Formula; Symmetry; Method; Result
Al16Au7Li6; #225; DFT (PBEsol); "conventional cell volume 1964 Å³; number of formula units Z 4; volume per atom 16.93 Å³"
TiAg2In; P2/m; r2SCAN meta-GGA; "conventional cell volume (4 atoms) 73.53 Å³; volume per atom 18.38 Å³"
SnHfS4; #65; DFT (PBEsol); "conventional cell volume (12 atoms) 274.2 Å³; volume per atom 22.85 Å³"
Al2NiCo; #51; EAM (force field); conventional cell volume (Z = 2) 90.99 Å³
MoLi3NaO5; #2; r2SCAN meta-GGA; conventional cell volume (Z = 2) 194.8 Å³
ZrYN2; #123; PET-OMat-S (machine-learned potential); "conventional cell volume (4 atoms) 53.03 Å³; volume per atom 13.26 Å³"
SnSTe; #187; PBE+D3(BJ); "conventional cell volume 150.7 Å³; number of atoms in the cell 6; volume per atom 25.11 Å³"
SnAl2PbO6; #123; DFT (PBE); conventional cell volume (Z = 1) 107.6 Å³
PbAu3Pd6; #11; r2SCAN meta-GGA; "conventional cell volume (20 atoms) 330.6 Å³; volume per atom 16.53 Å³"
magnesium indium telluride (MgIn2Te4); #82; SevenNet-l3i5+D3(BJ) (machine-learned potential); conventional cell volume (Z = 2) 482.1 Å³
ordered Ba3Sn0.5Ge0.5O; #225; DFT (PBEsol); conventional cell volume (40 atoms) 1244 Å³
Cd3Bi2I12; #162; r2SCAN meta-GGA; "conventional cell volume 709.8 Å³; number of atoms in the cell 17"
InWTaC; #187; AM05; conventional cell volume (8 atoms) 118.8 Å³
ordered In0.8Al0.2P0.4As0.6; #119; DFT (PBEsol); "conventional cell volume 518.0 Å³; number of atoms in the cell 20"
BeKH3; #139; r2SCAN meta-GGA; "conventional cell volume 516.4 Å³; number of atoms in the cell 40"
Cu9In11Se20; I-4; r2SCAN+rVV10; "conventional cell volume 2001 Å³; number of atoms in the cell 80"
HfTi3O8; Cmmm; DFT (PBE); conventional cell volume (24 atoms) 268.3 Å³
sarcopside-type nickel(II) phosphate; -; r2SCAN+U; "conventional cell volume 277.7 Å³; number of atoms in the cell 26"
Pb2LaNaO6; #121; MACE-MPA-0 (machine-learned potential); conventional cell volume (Z = 2) 299.0 Å³
Cu2C2N2SeS; #156; SevenNet-l3i5 (machine-learned potential); "conventional cell volume 301.1 Å³; number of formula units Z 2; volume per atom 18.82 Å³"
ordered Mg0.2Cd0.4Hg0.4Se; #119; MACE-MPA-0 (machine-learned potential); conventional cell volume (20 atoms) 600.0 Å³
Zn2CaRb2S4; #12; r2SCAN+D4; "conventional cell volume 445.5 Å³; number of atoms in the cell 18; volume per atom 24.75 Å³"
ScSF; #129; HSE06 hybrid DFT; conventional cell volume (Z = 2) 82.06 Å³
RuAg3; P-6m2; DFT (PBEsol); conventional cell volume (Z = 1) 62.89 Å³
GeSc2Te4; #67; DFT (PBE); conventional cell volume (Z = 4) 818.2 Å³
AlBaH5; #33; r2SCAN+rVV10; "conventional cell volume 322.8 Å³; number of atoms in the cell 28"
AlInO3; #221; MS-PBEl; "conventional cell volume 50.38 Å³; number of formula units Z 1"
Co2FeCrN4; #8; r2SCAN meta-GGA; "conventional cell volume (Z = 2) 152.8 Å³; volume per atom 9.550 Å³"
Zn2Ni5Ge; #139; r2SCAN meta-GGA; "conventional cell volume (16 atoms) 181.1 Å³; volume per atom 11.32 Å³"
NbCsTeO6; #74; r2SCAN meta-GGA; "conventional cell volume 552.2 Å³; number of atoms in the cell 36; volume per atom 15.34 Å³"
InGaSe2; P-6m2; vdW-DF-cx; conventional cell volume (8 atoms) 217.4 Å³
CdPb2F6; #189; optB86b-vdW; "conventional cell volume 127.8 Å³; number of formula units Z 1"